Calculated properties

Ga3AlNP3 (space group #160), neutral Ga vacancy defect (VGa) (next to 1 Ga and 3 N), simulation box of 32 atoms by PBEsol => near-Fermi-level density of states (DOS, window half-width ≈ 0.4 eV) 0.149 states/eV per atom
ordered La3Zn2Al0.5Ga0.5 (space group #139) by PBEsol => near-Fermi-level density of states (DOS, window half-width ≈ 0.4 eV) 0.886 states/eV per atom
HfZrTi2Cu4Si8 (space group I4mm), +1.5% shear strain between [110] and [001] by r²SCAN => near-Fermi-level density of states (DOS, window half-width ≈ 0.4 eV) 0.385 states/eV per atom, energy relative to the unstrained structure 1.201 meV atom⁻¹, shear stress σ_s 1.784 GPa
CaAs (space group #189), +1% [0001] uniaxial strain by vdW-DF-C09 => near-Fermi-level density of states (DOS, window half-width ≈ 0.4 eV) 0.133 states/eV per atom
Ti4CoCu8Al3 (space group P4/mmm), at 12 GPa by optB88-vdW => near-Fermi-level density of states (DOS, window half-width ≈ 0.4 eV) 0.757 states/eV per atom, spin polarisation near the Fermi level -10.52 %, maximum atom-resolved spin moment 1.136 Bohr magnetons
hcp Ta (space group P63/mmc) by vdW-DF3-opt1 => near-Fermi-level density of states (DOS, window half-width ≈ 0.4 eV) 1.291 states/eV per atom
Co3N (space group #182), B at the N position (BN), site fraction 1/6 by r²SCAN => near-Fermi-level density of states (DOS, window half-width ≈ 0.4 eV) 0.914 states/eV per atom, spin polarisation near the Fermi level -65.95 %, total spin moment per cell 24.66 Bohr magnetons, maximum atom-resolved spin moment 1.492 Bohr magnetons
ScHfN2 (space group #123) by HSE12s => near-Fermi-level density of states (DOS, window half-width ≈ 0.4 eV) 0.186 states/eV per atom
PdNi2Si3 (space group #99), Sn at the Si position (SnSi) (site 1 of 6), site fraction 1/24 by MS-B86bl => near-Fermi-level density of states (DOS, window half-width ≈ 0.4 eV) 0.300 states/eV per atom
Ag2SiTe3 (space group #8) by PBEsol => near-Fermi-level density of states (DOS, window half-width ≈ 0.4 eV) 0.396 states/eV per atom
Ti4RuFe3 (space group #139), at 6 GPa by PBEsol (remark: doubtful: the average over energy may be far from the value at the Fermi level itself, and can even change the other way) => near-Fermi-level density of states (DOS, window half-width ≈ 0.4 eV) 0.449 states/eV per atom
ScCu2Zn (space group #225) by LDA => near-Fermi-level density of states (DOS, window half-width ≈ 0.4 eV) 0.564 states/eV per atom